Computed values

- silver indium fluoride (Ag2InF6) (#14): r2SCAN meta-GGA local magnetic moment on Ag 0.33 Bohr magnetons
- gallium tin sulfide (Ga2Sn2S5) (#33): HSE06 with spin-orbit coupling where it matters, over all directions conduction-band effective mass 0.53 m₀